{"formula": "CuSnO2", "sg": "C2/m", "case": "-4.5% biaxial strain in the (010) plane, other dimensions held", "xc": "PBEsol+DMFT", "largest lasting magnetic moment of any d shell in the paramagnetic regime [Bohr magnetons]": 0.828, "highest instantaneous on-site magnetic moment of the d electrons [Bohr magnetons]": 0.933}
{"formula": "Ni3In2Se2 shandite", "xc": "PBEsol+DMFT", "largest lasting magnetic moment of any d shell in the paramagnetic regime [Bohr magnetons]": 0.074, "highest instantaneous on-site magnetic moment of the d electrons [Bohr magnetons]": 0.981, "quasiparticle mass renormalization": 1.305}
{"formula": "monoclinic CrAsS4", "sg": "#12", "case": "initial structure: C2", "xc": "PBEsol+DMFT", "largest lasting magnetic moment of any d shell in the paramagnetic regime [Bohr magnetons]": 3.072, "highest instantaneous on-site magnetic moment of the d electrons [Bohr magnetons]": 3.290}
{"formula": "Ru5Co3", "sg": "Im-3m", "xc": "PBEsol+DMFT", "largest lasting magnetic moment of any d shell in the paramagnetic regime [Bohr magnetons]": 1.249, "highest instantaneous on-site magnetic moment of the d electrons [Bohr magnetons]": 1.796, "quasiparticle mass renormalization": 3.096}
{"formula": "orthorhombic PdCo2Sn2", "sg": "#51", "xc": "PBEsol+DMFT", "largest lasting magnetic moment of any d shell in the paramagnetic regime [Bohr magnetons]": 0.353, "highest instantaneous on-site magnetic moment of the d electrons [Bohr magnetons]": 1.432, "quasiparticle mass renormalization": 1.547}
{"formula": "cubic Mn2CoZn (110) surface", "sg": "#216", "case": "8.0 Å thick", "xc": "PBEsol+DMFT", "largest lasting magnetic moment of any d shell in the paramagnetic regime [Bohr magnetons]": 3.634, "highest instantaneous on-site magnetic moment of the d electrons [Bohr magnetons]": 3.761}
{"formula": "SrRu2GeAs", "sg": "I4mm", "case": "+1% biaxial strain in the (001) plane", "xc": "PBEsol+DMFT", "largest lasting magnetic moment of any d shell in the paramagnetic regime [Bohr magnetons]": 0.055, "highest instantaneous on-site magnetic moment of the d electrons [Bohr magnetons]": 1.440, "quasiparticle mass renormalization": 1.122}
{"formula": "Ni9In2GaN3", "sg": "P-3m1", "xc": "PBEsol+DMFT", "largest lasting magnetic moment of any d shell in the paramagnetic regime [Bohr magnetons]": 0.046, "highest instantaneous on-site magnetic moment of the d electrons [Bohr magnetons]": 1.027, "quasiparticle mass renormalization": 1.319}
{"formula": "L10-ordered FeAu", "xc": "PBEsol+DMFT", "largest lasting magnetic moment of any d shell in the paramagnetic regime [Bohr magnetons]": 2.708, "highest instantaneous on-site magnetic moment of the d electrons [Bohr magnetons]": 2.834}
{"formula": "tetragonal CoPtNi3Al3", "sg": "#99", "xc": "PBEsol+DMFT", "largest lasting magnetic moment of any d shell in the paramagnetic regime [Bohr magnetons]": 0.163, "highest instantaneous on-site magnetic moment of the d electrons [Bohr magnetons]": 1.326, "quasiparticle mass renormalization": 1.302}
{"formula": "cubic TiNbZn4", "sg": "#216", "xc": "PBEsol+DMFT", "largest lasting magnetic moment of any d shell in the paramagnetic regime [Bohr magnetons]": 0.449, "highest instantaneous on-site magnetic moment of the d electrons [Bohr magnetons]": 1.857, "quasiparticle mass renormalization": 1.297}
{"formula": "rhombohedral VMo2P3", "sg": "#155", "xc": "PBEsol+DMFT", "largest lasting magnetic moment of any d shell in the paramagnetic regime [Bohr magnetons]": 0.221, "highest instantaneous on-site magnetic moment of the d electrons [Bohr magnetons]": 1.827, "quasiparticle mass renormalization": 1.168}
{"formula": "layered LiMoO2", "sg": "#166", "case": "neutral Li on the Mo site, 28-atom simulation cell", "xc": "PBEsol+DMFT", "largest lasting magnetic moment of any d shell in the paramagnetic regime [Bohr magnetons]": 0.081, "highest instantaneous on-site magnetic moment of the d electrons [Bohr magnetons]": 1.618}
{"formula": "tetragonal ZrCo2As2", "sg": "#139", "xc": "PBEsol+DMFT", "largest lasting magnetic moment of any d shell in the paramagnetic regime [Bohr magnetons]": 0.338, "highest instantaneous on-site magnetic moment of the d electrons [Bohr magnetons]": 1.365, "quasiparticle mass renormalization": 1.577}
{"formula": "cubic CoRu7", "sg": "#225", "xc": "PBEsol+DMFT", "largest lasting magnetic moment of any d shell in the paramagnetic regime [Bohr magnetons]": 0.256, "highest instantaneous on-site magnetic moment of the d electrons [Bohr magnetons]": 1.590, "quasiparticle mass renormalization": 1.277}
{"formula": "orthorhombic CuCoPtPd", "sg": "#47", "xc": "PBEsol+DMFT", "largest lasting magnetic moment of any d shell in the paramagnetic regime [Bohr magnetons]": 1.803, "highest instantaneous on-site magnetic moment of the d electrons [Bohr magnetons]": 1.970}